First-principles data

At the r2SCAN+rVV10 level, Zn3S2F2 (C2) shows a magnetic moment per formula unit of 0.00 μB.
At the r2SCAN+U level, Mg3NiO4 (Pm-3m) shows a magnetic moment per formula unit of 0.00 μB.